Computed values

[PET-OMat-S (machine-learned potential)] Fe₇Co in Cmmm: unit-cell volume (16 atoms) = 182.9 Å³
[r²SCAN+D3(BJ)] W₂S₂SeTe in Cm: unit-cell volume = 491.0 Å³, number of formula units Z = 4
[DFT-PBEsol] PtCu₃ in Pm3̄m: unit-cell volume (4 atoms) = 49.42 Å³
[revTPSS] CsCl-type NiBe: unit-cell volume (2 atoms) = 17.21 Å³
[DFT-r2SCAN] BaBeNpS₄ in P2₁/m: unit-cell volume (14 atoms) = 319.1 Å³
[DFT-PBEsol] InSbTe₃ in P2₁/m: unit-cell volume (Z = 2) = 328.9 Å³
[PET-OMat-S (machine-learned potential)] TiWCo6 in P-6m2: unit-cell volume (Z = 1) = 91.94 Å³, volume per atom = 11.49 Å³
[DFT-PBEsol] SrCuMg2F8 in Cmmm: unit-cell volume = 313.5 Å³, number of atoms in the cell = 24, volume per atom = 13.06 Å³
[DFT-HSE06] ZrI3 in Pmmn: unit-cell volume (16 atoms) = 733.9 Å³
[PET-OMat-S (machine-learned potential)] Ba₂SnAl in R3m: unit-cell volume (hexagonal axes) = 533.3 Å³, number of atoms in the cell = 12
[PET-MAD-S 1.6 (machine-learned potential)] FrInTe2 in P63/mmc: unit-cell volume = 306.6 Å³, number of atoms in the cell = 8, volume per atom = 38.32 Å³
[DFT-PBEsol] ordered ZnS₀.₅Se₀.₅ in P3m1: unit-cell volume (4 atoms) = 83.19 Å³, volume per atom = 20.80 Å³
[r²SCAN+U] LiCdWF₈ in I4̄: unit-cell volume (22 atoms) = 262.7 Å³, volume per atom = 11.94 Å³
[DFT-r2SCAN] LiZrCu₄ in F4̄3m: unit-cell volume = 330.7 Å³, number of formula units Z = 4, volume per atom = 13.78 Å³
[BLYP+U] HfTiN₂O in I4mm: unit-cell volume (Z = 2) = 164.5 Å³, volume per atom = 16.45 Å³
[rev-vdW-DF2] β-NaFeO2-type LiInS₂: unit-cell volume (Z = 4) = 365.1 Å³
[PET-OMat-S (machine-learned potential)] Sn₅PbTe₆ in P3̄1m: unit-cell volume = 407.1 Å³, number of atoms in the cell = 12, volume per atom = 33.93 Å³
[r²SCAN+rVV10] CrVS3 in R-3: unit-cell volume (hexagonal axes, 30 atoms) = 505.2 Å³
[DFT-r2SCAN] CoPt2Sn in P4/mmm (remark: not the ground state): unit-cell volume (4 atoms) = 61.83 Å³
[DFT-r2SCAN] PbCu₂FeTe₄ in I4̄2m: unit-cell volume = 468.5 Å³, number of formula units Z = 2, volume per atom = 29.28 Å³
[MS-PBEl] Nb₂N in I4₁/amd: unit-cell volume (12 atoms) = 159.1 Å³
[DFT-r2SCAN] NaLiZnO2 in C2/m: unit-cell volume = 220.0 Å³, number of formula units Z = 4
[DFT-r2SCAN] AuCd-type MoPt: unit-cell volume (Z = 2) = 60.48 Å³
[r²SCAN+rVV10] Na₂ZrCl₆ in R3̄: unit-cell volume (hexagonal axes, 27 atoms) = 685.0 Å³
[DFT-r2SCAN] GaSiHSe in Pnma: unit-cell volume = 317.3 Å³, number of formula units Z = 4
[PET-OMat-S (machine-learned potential)] NbV3Mo2Si2 in Pmm2: unit-cell volume = 114.3 Å³, number of atoms in the cell = 8
[DFT-r2SCAN] TiRhPtAu in I4̄m2: unit-cell volume = 122.1 Å³, number of formula units Z = 2
[RPBE] calcite-type VBO3 in R-3c: unit-cell volume (hexagonal axes, Z = 6) = 281.4 Å³, volume per atom = 9.380 Å³
[DFT-HSE06] SrTa2S6 in P-31m: unit-cell volume (9 atoms) = 224.3 Å³, volume per atom = 24.92 Å³
[SevenNet-l3i5+D3(BJ) (machine-learned potential)] ordered Hf₀.₅Zr₀.₅O₂ in Pmmn: unit-cell volume = 135.2 Å³, number of atoms in the cell = 12
[SCAN] Li₅PTe in P4/mmm: unit-cell volume (7 atoms) = 119.7 Å³
[DFT-PBEsol] TaW₄MoC₆ in P3m1: unit-cell volume (12 atoms) = 150.8 Å³